First-principles data

Hf2Pt3Cu (space group P4mm) by DFT-r2SCAN -> energy above the ground-state hull 24 meV per atom, cohesive energy per atom 6.61 eV atom⁻¹, electronic density of states at the Fermi level N(EF) 0.28 per eV per atom, bare linear specific-heat coefficient γb 4.02 mJ/(mol K²), density 16.71 g/cm^3, E_form (SOC) -0.976 eV atom⁻¹
YNbSi (space group I4/mmm), (001) surface, 15.5 Å film by PBEsol+DMFT -> Sommerfeld constant 6.471 mJ/(mol K²)
Ti4Ag9C3 (space group No. 166) by r²SCAN, harmonic, at constant volume -> isochoric heat capacity at 298 K from r2SCAN harmonic lattice dynamics 341 J/(mol K)
BiClF2 (space group No. 11) by r²SCAN+rVV10, harmonic -> band-edge frequency ratio f_upper/f_lower of the first phononic bandgap calculated with r2SCAN (1 if no gap exists) 1, zero-point energy (ZPE) calculated with r2SCAN 35.9 meV per atom, vibrational entropy S_vib at 298 K (r2SCAN) 128.4 J/(mol K)
Co4Ga (space group I4/m), -1.2% biaxial strain in the (001) plane by PBEsol+DMFT -> Sommerfeld constant 49.850 mJ/(mol K²)
LaPd3S4 (space group No. 223) by DFT-r2SCAN -> CV at 50 K 54.4 J/(mol K), CV at 100 K 111.2 J/(mol K), CV at 200 K 165.6 J/(mol K), CV at 298 K 182.4 J/(mol K), CV at 600 K 195.2 J/(mol K), CV at 1000 K 197.6 J/(mol K)
La2MgIn2 (space group No. 127) by DFT-r2SCAN -> energy above the ground-state hull 61 meV per atom, cohesive energy per atom 3.40 eV atom⁻¹, electronic density of states at the Fermi level N(EF) 0.75 per eV per atom, bare linear specific-heat coefficient γb 8.80 mJ/(mol K²), density 5.72 g/cm^3
Sc4Ru3Al (space group No. 123) by DFT-r2SCAN -> energy above the ground-state hull 25 meV per atom, cohesive energy per atom 5.42 eV atom⁻¹, electronic density of states at the Fermi level N(EF) 0.60 per eV per atom, bare linear specific-heat coefficient γb 11.28 mJ/(mol K²), density 6.22 g/cm^3
Sr2Pd4Ge3Sb (space group No. 115) by DFT-r2SCAN -> energy above the ground-state hull 32 meV per atom, cohesive energy per atom 4.14 eV atom⁻¹, electronic density of states at the Fermi level N(EF) 0.45 per eV per atom, bare linear specific-heat coefficient γb 10.5 mJ/(mol K²), density 7.54 g/cm^3, E_form (SOC) -0.721 eV atom⁻¹
Y5Al (space group No. 65) by DFT-r2SCAN -> energy above the ground-state hull 92 meV per atom, cohesive energy per atom 4.11 eV atom⁻¹, electronic density of states at the Fermi level N(EF) 1.06 per eV per atom, bare linear specific-heat coefficient γb 14.94 mJ/(mol K²), density 4.42 g/cm^3
CuPtAsO6 (space group No. 15) by r²SCAN+U -> energy above the ground-state hull 72 meV per atom, electronic density of states at the Fermi level N(EF) 0.29 per eV per atom, bare linear specific-heat coefficient γb 6.12 mJ/(mol K²), density 7.61 g/cm^3, E_form (SOC) -0.922 eV atom⁻¹
ordered Ti3In0.75Ga0.25 (space group No. 123) by DFT-r2SCAN -> energy above the ground-state hull 12 meV per atom, cohesive energy per atom 4.36 eV atom⁻¹, electronic density of states at the Fermi level N(EF) 0.60 per eV per atom, bare linear specific-heat coefficient γb 5.64 mJ/(mol K²), density 5.63 g/cm^3